- half-Heusler SnAuSc (F-43m), Sb incorporated on the Sn sublattice: HSE06 (remark: further charges may be stable) charge-state transition level (+1/0) referenced to the VBM 0.29 eV, charge-state transition level (+1/0) under the CBM 0.02 eV
- monoclinic BaPdS₂O₈ (C2/m), H interstitial defect: DD-RSH-CAM charge-state transition level (+1/0) referenced to the VBM 3.53 eV, charge-state transition level (+1/0) under the CBM 3.18 eV, charge-state transition level (0/−1) referenced to the VBM 5.98 eV, charge-state transition level (0/−1) under the CBM 0.73 eV
- tetragonal ordered Mg₀.₅Zn₀.₅Te (P-4m2), Al incorporated on the Mg sublattice: HSE06 (remark: further charges may be stable) charge-state transition level (+1/−1) referenced to the VBM 2.49 eV, charge-state transition level (+1/−1) under the CBM 0.05 eV
- trigonal Nb₂Mg₄O₉ (P-3c1), F incorporated on the O sublattice, 6f site at (0.29, 0, 0.25): HSE06 charge-state transition level (+1/0) referenced to the VBM 4.56 eV, charge-state transition level (+1/0) under the CBM 0.71 eV, charge-state transition level (0/−1) referenced to the VBM 4.78 eV, charge-state transition level (0/−1) under the CBM 0.49 eV
- a-Zr₁₈.₁₈Al₁₈.₁₈O₆₃.₆₄ (at.%), Sc incorporated on the Al site, mean value for the sites sampled: r2SCAN (remark: the same calculation in HSE06 failed its lab check; a learned potential made the glass) charge-state transition level (+1/0) referenced to the VBM 0.12 eV, charge-state transition level (0/−1) referenced to the VBM 3.84 eV
- rhombohedral CuGeAsS (R3m), H interstitial defect: HSE06 charge-state transition level (+1/0) referenced to the VBM 0.37 eV, charge-state transition level (+1/0) under the CBM 0.02 eV
- monoclinic Bi₂CaO₄ (C2/m), H interstitial defect: HSE06 (remark: further charges may be stable) charge-state transition level (+1/0) referenced to the VBM 2.90 eV, charge-state transition level (+1/0) under the CBM 0.02 eV
- orthorhombic LaSi₂P₆ (Cmc2₁), Se incorporated on the P sublattice, 8b site (0.21, 0.12, 0.04): HSE06 charge-state transition level (+1/−1) referenced to the VBM 1.24 eV, charge-state transition level (+1/−1) under the CBM 0.22 eV
- triclinic Tl₂SiS₃ (P-1), Tl on the S site, atomic position 2i: 0.13, 0.51, 0.23: r²SCAN+rVV10 with HSE06 band edges (remark: further charges may be stable) charge-state transition level (0/−1) referenced to the VBM 1.97 eV, charge-state transition level (0/−1) under the CBM 0.67 eV, charge-state transition level (−1/−2) referenced to the VBM 2.51 eV, charge-state transition level (−1/−2) under the CBM 0.13 eV
- ordered Hf₀.₅Zr₀.₅O₂ (Pc), Sr incorporated on the Hf sublattice adjacent to F incorporated on the O sublattice, ordered arrangement of the alloy atoms: PBE0 charge-state transition level (−1/−3) referenced to the VBM 5.87 eV
- monoclinic AsP₅ (Cm), Ge incorporated on the P sublattice, Wyck. 2a, frac. coords. 0.04 0 0.49: r²SCAN+rVV10 with HSE06 band edges charge-state transition level (0/−1) referenced to the VBM 0.05 eV, charge-state transition level (0/−1) under the CBM 0.72 eV
- orthorhombic ordered In₀.₅Al₀.₅N (Pna2₁), vacancy on the N sublattice, Wyck. 4a, frac. coords. 0.1 0.15 0.41: DD-RSH-CAM charge-state transition level (+3/+2) referenced to the VBM 0.99 eV, charge-state transition level (+3/+2) under the CBM 2.19 eV, charge-state transition level (+2/+1) referenced to the VBM 1.02 eV, charge-state transition level (+2/+1) under the CBM 2.16 eV, charge-state transition level (+1/0) referenced to the VBM 3.15 eV, charge-state transition level (+1/0) under the CBM 0.03 eV
- tetragonal bismuth oxychloride (P4/nmm), Se incorporated on the Cl sublattice: r²SCAN+rVV10 with HSE06 band edges charge-state transition level (0/−1) referenced to the VBM 1.39 eV, charge-state transition level (0/−1) under the CBM 2.19 eV
- GaAlTe2 (P-6m2), Te vacancy, site 2i at 2/3 1/3 0.14: r²SCAN+rVV10 with HSE06 band edges (remark: further charges may be stable) charge-state transition level (0/−1) referenced to the VBM 0.57 eV, charge-state transition level (0/−1) under the CBM 0.63 eV
- cubic cesium hexachlorogermanate (Cs₂GeCl₆) (Fm-3m), O incorporated on the Cl sublattice: HSE06 charge-state transition level (+1/0) referenced to the VBM 1.82 eV, charge-state transition level (+1/0) under the CBM 1.64 eV, charge-state transition level (0/−1) referenced to the VBM 2.50 eV, charge-state transition level (0/−1) under the CBM 0.97 eV
- Sr6YAl(BO3)6 (R-3), Zr on Y's site: HSE06 charge-state transition level (−2/−3) referenced to the VBM 6.31 eV, charge-state transition level (−2/−3) under the CBM 0.51 eV
- orthorhombic WZn₃N₄ (Pmn2₁), N interstitial: HSE06 (remark: further charges may be stable) charge-state transition level (0/−1) referenced to the VBM 2.56 eV, charge-state transition level (0/−1) under the CBM 1.28 eV
- baddeleyite-type hafnium oxide, W incorporated on the Hf sublattice adjacent to C incorporated on the O sublattice: PBE0 (remark: the host may rearrange around C_O–W_Hf(+7); C_O–W_Hf(+7) may not be converged; C_O–W_Hf(+5) has rearranged away from the named sites; C_O–W_Hf can rearrange into a lower defect) charge-state transition level (+7/+5) referenced to the VBM 1.91 eV
- sulvanite-type copper niobium sulfide, N incorporated on the S sublattice: r²SCAN with HSE06 band edges charge-state transition level (0/−1) referenced to the VBM 1.05 eV, charge-state transition level (0/−1) under the CBM 1.57 eV
- Sc2TeO6 (P42/mnm), interstitial Te: HSE06 charge-state transition level (+6/+4) referenced to the VBM 0.60 eV, charge-state transition level (+6/+4) under the CBM 3.75 eV, charge-state transition level (+4/+2) referenced to the VBM 1.98 eV, charge-state transition level (+4/+2) under the CBM 2.37 eV
- monoclinic strontium selenite (SrSeO₃) (P2₁/m), Y incorporated on the Sr sublattice: HSE06 charge-state transition level (+1/−1) referenced to the VBM 3.73 eV, charge-state transition level (+1/−1) under the CBM 1.42 eV
- AgBiSCl2 (Cmcm), Ni on Bi's site: r²SCAN with HSE06 band edges charge-state transition level (0/−1) referenced to the VBM 0.26 eV, charge-state transition level (0/−1) under the CBM 1.70 eV, charge-state transition level (−1/−2) referenced to the VBM 1.32 eV, charge-state transition level (−1/−2) under the CBM 0.64 eV
- orthorhombic SrBa₂As₄ (Fdd2), vacancy on the As sublattice, 16b site (0.09, 0.33, 1.0): DD-RSH-CAM (remark: further charges may be stable) charge-state transition level (+1/0) referenced to the VBM 1.23 eV, charge-state transition level (+1/0) under the CBM 0.02 eV
- antifluorite potassium hexachloroplatinate, H interstitial defect: HSE06 charge-state transition level (+1/0) referenced to the VBM 1.98 eV, charge-state transition level (+1/0) under the CBM 1.09 eV, charge-state transition level (0/−1) referenced to the VBM 2.57 eV, charge-state transition level (0/−1) under the CBM 0.50 eV
- wurtzite AlN (P63mc), Li on Al's site next to S on N's site: HSE06 charge-state transition level (+2/+1) referenced to the VBM 0.41 eV, charge-state transition level (+2/+1) under the CBM 5.19 eV, charge-state transition level (+1/0) referenced to the VBM 0.83 eV, charge-state transition level (+1/0) under the CBM 4.77 eV, charge-state transition level (0/−1) referenced to the VBM 1.32 eV, charge-state transition level (0/−1) under the CBM 4.28 eV
- hexagonal AlInO₃ (P6₃/mmc), vacancy on the O sublattice, Wyckoff 4f, x = 1/3, y = 2/3, z = 0.09: r²SCAN with HSE06 band edges (remark: further charges may be stable) charge-state transition level (+2/+1) referenced to the VBM 2.43 eV, charge-state transition level (+2/+1) under the CBM 1.62 eV, charge-state transition level (+1/0) referenced to the VBM 2.77 eV, charge-state transition level (+1/0) under the CBM 1.29 eV
- O1-NiO2 (P-3m1), interstitial H: HSE06 (remark: further charges may be stable) charge-state transition level (+1/0) referenced to the VBM 1.27 eV, charge-state transition level (+1/0) under the CBM 1.22 eV
- monoclinic lithium orthoborate (Li₃BO₃) (P2₁/c), N incorporated on the O sublattice, atomic position 4e: 0.14, 0.17, 0.72: r²SCAN with HSE06 band edges charge-state transition level (0/−1) referenced to the VBM 3.29 eV, charge-state transition level (0/−1) under the CBM 3.98 eV
- monoclinic potassium disilicate (K₂Si₂O₅) (Cc), H interstitial defect: DD-RSH-CAM charge-state transition level (+1/−1) referenced to the VBM 6.65 eV, charge-state transition level (+1/−1) under the CBM 2.42 eV
- 2H-WS2 (P63/mmc), Mo on W's site next to a vacancy of W: r2SCAN charge-state transition level (0/−1) referenced to the VBM 0.03 eV, charge-state transition level (−1/−2) referenced to the VBM 0.61 eV
- wurtzite GaN (P63mc), As on N's site next to Cd on Ga's site: HSE06 (remark: As_N–Cd_Ga can rearrange into a lower defect) charge-state transition level (+1/0) referenced to the VBM 0.50 eV, charge-state transition level (+1/0) under the CBM 2.70 eV, charge-state transition level (0/−1) referenced to the VBM 1.51 eV, charge-state transition level (0/−1) under the CBM 1.69 eV
- orthorhombic Cd₂GeP₄ (Pnma), vacancy on the Cd sublattice: r²SCAN with HSE06 band edges (remark: further charges may be stable) charge-state transition level (0/−1) referenced to the VBM 0.04 eV, charge-state transition level (0/−1) under the CBM 1.22 eV, charge-state transition level (−1/−2) referenced to the VBM 0.16 eV, charge-state transition level (−1/−2) under the CBM 1.10 eV